Calculated properties

SrAu11Zn (C2/m) | DFT (r2SCAN) | volume: 19.0 Å³/atom
Sn2TeSe3 (Pm), at 600 K | r2SCAN+rVV10 | median speed (heat carriers along the best direction): 1.9 km/s | median lifetime (heat carriers along the best direction): 5.2 ps
CuMnF₆ (R3̄, #148), on the lattice of MnAgF6 | PBEsol+DMFT | largest lasting moment of a d shell in the paramagnet: 2.971 μB | largest instantaneous moment of a d shell: 3.106 μB
NbCa₂N₃(001) surface (C2/c, #15), 5.3 Å film | hybrid DFT (HSE06) | surface electron affinity: 1.27 eV
ordered Sr₀.₂Ca₀.₈O (C2/m, #12), +1.6% biaxial strain in the (001) plane | DFT (PBEsol) | lowest optical phonon at the zone centre (negative if imaginary): 126.0 cm⁻¹ | mean electronic relative permittivity: 3.857 | long-wavelength refractive index (mean over directions): 1.964
PuRbBrCl₃ (C2/m, #12) | r2SCAN+rVV10 | energy above hull: 44 meV/atom | cohesive energy: 3.98 eV/atom | density: 4.66 g/cm³ | formation energy with spin-orbit coupling: -2.303 eV/atom
GaZnON (Pmc2₁, #26), at 600 K | DFT (r2SCAN) | lattice thermal conductivity within one 100 nm grain (a): 11 W/(m K) | lattice thermal conductivity within one 100 nm grain (b): 7.2 W/(m K) | lattice thermal conductivity within one 100 nm grain (c): 9.5 W/(m K)
SnCo₈ (R3̄, #148), double counting: fixed, bands: r2scan, kelvin: 600 | r2SCAN+DMFT at 600 K with a fixed double counting | magnetic ions' share of the states at the poorer edge of the gap by DMFT, taken as 0 if there is no gap or a wide band sets it: 0.00 %
rock salt MnN (Fm3̄m, #225), 2p core orbital of manganese, reference: ferromagnetic MnP, in space group 62 | DFT (r2SCAN) | binding energy from the Fermi level: 639.50 eV | binding energy shift: 0.80 eV | initial state part of the shift: 0.38 eV | screening part of the shift: 0.42 eV
Y2Te3 (R-3) | r2SCAN+rVV10 | energy above hull: 24 meV/atom | cohesive energy: 4.90 eV/atom | density: 5.24 g/cm³ | formation energy with spin-orbit coupling: -1.651 eV/atom
InCs₆As₃ (P2₁/m, #11) | r2SCAN+rVV10 | mean Bader charge (Cs): 0.67 e | mean Bader charge (In): 0.43 e | mean Bader charge (As): -1.48 e
Ag₂RhY (I4/mmm, #139) | DFT (r2SCAN) | mean Bader basin volume (Y): 14.0 Å³ | mean Bader basin volume (Rh): 21.3 Å³ | mean Bader basin volume (Ag): 18.9 Å³
TaTiVC₃ (C2, #5) | r2SCAN+rVV10 | density of states within about 0.4 eV of the Fermi level: 0.382 states/eV per atom
Ag₃MnP₂O₈ (P1̄, #2) | hybrid DFT (HSE06) | computed least direct gap: 2.69 eV
PdBF₅ (P4/n, #85) | DFT (r2SCAN) | mean Bader charge (Pd): 1.41 e | mean Bader charge (B): 2.52 e | mean Bader charge (F): -0.79 e
wurtzite-stannite Cu₂MgSiS₄(110)/tetragonal SnO₂(100) heterointerface | r2SCAN+rVV10 with HSE06 band edges | valence offset (film less substrate): 2.68 eV | conduction offset (film less substrate): 2.94 eV
4H-SiC, pair made of a Cl dopant on a C site and a C interstitial (Cl_C–Cᵢ) | DFT (r2SCAN) (remark: Cl_C–C_i(0) has rearranged away from the named sites; Cl_C–C_i(-1) has rearranged away from the named sites) | transition level above valence band (0/-1): 2.48 eV
ordered ZnTe₀.₂₅Se₀.₇₅ (P4̄3m, #215), F dopant on a Te site (F_Te) | r2SCAN+rVV10 with HSE06 band edges | zero phonon line (hole capture at charge -1): 1.22 eV | relaxation energy (hole capture at charge -1): 0.57 eV | mean phonon energy (hole capture at charge -1): 22 meV | lower bound on the Huang Rhys factor (hole capture at charge -1): 26.4 | classical barrier to nonradiative capture (hole capture at charge -1): 0.19 eV | emission peak if radiative (hole capture at charge -1): 0.65 eV
C₇H₅Br₂NO₂ (P1̄, #2) | r2SCAN+rVV10 | electron mass (at 19° from c): 4.8 m_e | electron mass (at 20° from the normal to the bc plane): 22 m_e
InNi₄Ca₂As₃ (P4̄m2, #115) | DFT (r2SCAN) | nearest neighbours (Ni–As): 2.31 Å | nearest neighbours (Ni–In): 2.50 Å | nearest neighbours (Ca–As): 3.10 Å
Cs2NiF6 (Fm-3m) | hybrid DFT (HSE06) | computed least direct gap: 4.85 eV | density: 3.95 g/cm³
CoCu₂LaRa₂O₇ (Pmmm, #47) | r2SCAN+U | sizes of spin moments (with spin-orbit coupling, Cu): 0.50 μB | sizes of spin moments (with spin-orbit coupling, Co): 1.71 μB
Mn6Co5Ge (P3m1) | DFT (r2SCAN) | computed band gap: 0.00 eV
Sc₂CS (P6₃/mmc, #194) | hybrid DFT (HSE06) | density of states within about 0.4 eV of the Fermi level: 0.016 states/eV per atom